GGA-PBEsol predicts that monoclinic RhPt2Bi4 (C2/m, no. 12) has a volume of the conventional unit cell (Z = 2) of 331.8 Å³.

r²SCAN predicts that tetragonal BaHI (P4/nmm, no. 129) has a volume of the conventional unit cell of 175.7 Å³, a number of formula units Z of 2 and a volume per atom of 29.29 Å³.

PET-MAD-S 1.6 (machine-learned potential) gives orthorhombic SrZrO3 (Imma, no. 74) a volume of the conventional unit cell of 277.9 Å³ and a number of atoms in the cell of 20.

GGA-PBEsol gives Ru2CoIrSi8 (R3m) a volume of the conventional unit cell (hexagonal axes, Z = 3) of 514.7 Å³.

MACE-MPA-0+D3(BJ) (machine-learned potential) predicts that trigonal BaRhO6Br (P312, no. 149) has a volume of the conventional unit cell of 140.0 Å³ and a number of formula units Z of 1.

r2SCAN+rVV10 gives tetragonal TlCuSe (P4/nmm, no. 129) a volume of the conventional unit cell (6 atoms) of 133.9 Å³.

MACE-MPA-0 (machine-learned potential) predicts that orthorhombic TiMn3Au8 (Immm, no. 71) has a volume of the conventional unit cell of 413.6 Å³ and a number of atoms in the cell of 24.

r²SCAN predicts that monoclinic Ag7Au2Cu (Pm, no. 6) has a volume of the conventional unit cell (10 atoms) of 167.9 Å³.

GGA-PBE gives CoRh (P-6m2) a volume of the conventional unit cell (Z = 1) of 25.66 Å³.

r2SCAN+rVV10 predicts that trigonal Pt3Ag2Cu (P-3m1, no. 164) has a volume of the conventional unit cell (Z = 1) of 90.01 Å³ and a volume per atom of 15.00 Å³.

r²SCAN predicts that tetragonal HfNbCu2 (P4mm, no. 99) has a volume of the conventional unit cell of 63.36 Å³ and a number of atoms in the cell of 4.

r²SCAN predicts that V2Os3Si (I4/mmm) has a volume of the conventional unit cell (24 atoms) of 317.8 Å³.

SevenNet-l3i5 (machine-learned potential) predicts that rhombohedral Ta2CoNi3 (R-3m, no. 166) has a volume of the conventional unit cell (hexagonal axes, 18 atoms) of 230.7 Å³ and a volume per atom of 12.82 Å³.

HSE06+D3 predicts that monoclinic AsP5 (Cm, no. 8) has a volume of the conventional unit cell (12 atoms) of 245.8 Å³ and a volume per atom of 20.48 Å³.

EAM (force field) predicts that rhombohedral NiAgCu2 (R-3m, no. 166) has a volume of the conventional unit cell (hexagonal axes) of 160.4 Å³ and a number of atoms in the cell of 12.

r²SCAN gives L10 CoNi a volume of the conventional unit cell (2 atoms) of 21.26 Å³.

r2SCAN+U gives cubic AgCu3Co4O12 (Im-3, no. 204) a volume of the conventional unit cell of 356.8 Å³ and a number of formula units Z of 2.

GGA-PBE predicts that rhombohedral KAgBr3 (R3c, no. 161) has a volume of the conventional unit cell (hexagonal axes, 30 atoms) of 932.7 Å³.

r²SCAN predicts that orthorhombic CeIrSi (Pnma, no. 62) has a volume of the conventional unit cell of 226.8 Å³ and a number of atoms in the cell of 12.

SevenNet-l3i5 (machine-learned potential) gives MnSn6 (Cmcm) a volume of the conventional unit cell of 713.7 Å³ and a number of formula units Z of 4.

r²SCAN gives orthorhombic SrCu2O3 (Cmmm, no. 65) a volume of the conventional unit cell of 158.3 Å³, a number of formula units Z of 2 and a volume per atom of 13.19 Å³.

r²SCAN predicts that rhombohedral CuFeF6 (R-3, no. 148) has a volume of the conventional unit cell (hexagonal axes, 24 atoms) of 290.4 Å³ and a volume per atom of 12.10 Å³.

HSE gives rhombohedral BaCaBiAsO6 (R3, no. 146) a volume of the conventional unit cell (hexagonal axes) of 412.8 Å³ and a number of atoms in the cell of 30.

GGA-PBEsol gives orthorhombic PdNiGe2 (Pmn21, no. 31) a volume of the conventional unit cell (Z = 2) of 116.5 Å³.

r²SCAN predicts that trigonal Pb2ZnSSe2 (P-3m1, no. 164) has a volume of the conventional unit cell (6 atoms) of 148.2 Å³.

GGA-PBEsol predicts that Cu8Ge (I4/mmm) has a volume of the conventional unit cell of 213.0 Å³, a number of formula units Z of 2 and a volume per atom of 11.83 Å³.

PET-OMat-S+D3(BJ) (machine-learned potential) predicts that monoclinic HfTiCl8 (P2, no. 3) has a volume of the conventional unit cell of 261.7 Å³ and a number of formula units Z of 1.

rev-vdW-DF2 gives CoTeCl (P21/m) a volume of the conventional unit cell (6 atoms) of 126.7 Å³.

r²SCAN predicts that rhombohedral K3Au3BiSb (R3m, no. 160) has a volume of the conventional unit cell (hexagonal axes) of 743.8 Å³, a number of formula units Z of 3 and a volume per atom of 30.99 Å³.

r²SCAN gives SmFeAl4 (P21/m) a volume of the conventional unit cell of 213.8 Å³ and a number of formula units Z of 2.

GGA-PBEsol predicts that trigonal Sr3GeS (P3m1, no. 156) has a volume of the conventional unit cell (Z = 1) of 169.7 Å³.

CHGNet 0.3.0 (machine-learned potential) predicts that orthorhombic NbWO5 (Amm2, no. 38) has a volume of the conventional unit cell (14 atoms) of 200.2 Å³ and a volume per atom of 14.30 Å³.